First-principles data

1. amorphous Te-Ge-Ga (28 at.% Ge and 7 at.% Ga, balance Te): HSE (remark: a learned potential made the glass) calculated gap without tail states 1.276 eV
2. amorphous Ge33As14Si8Se45: HSE (remark: a learned potential made the glass) calculated gap without tail states 1.933 eV